According to r²SCAN+rVV10, C3H8NaO6P [P2_1/c] has a mean electron mass of 5.90 electron masses.

According to DFT-r2SCAN, MnInCrSe3 [Cmcm] has a magnetisation of 0.13 T and a spin polarisation at Fermi level of 22 %.

At the DFT-r2SCAN level, MgRhF5 [C2/c] shows an electron density of states mass of 8.1 m_e, an effective density of conduction states at 300 K of 5.8e+20 per cm³, a distance to the next conduction band of 0.86 eV, a hole mass of 5.8 m_e, a hole density of states mass of 15 m_e and an effective density of valence states at 300 K of 1.5e+21 per cm³.

At the DFT-HSE06 level, BaMgCu2 [R3m] shows an elastic constant C13 of 21.38 GPa, an elastic constant C33 of 36.76 GPa, an elastic constant C44 of 8.51 GPa, a Poisson's ratio (Hill average) of 0.335, a longitudinal speed of sound in a polycrystal of 3.222 km/s and a transverse speed of sound in a polycrystal of 1.604 km/s.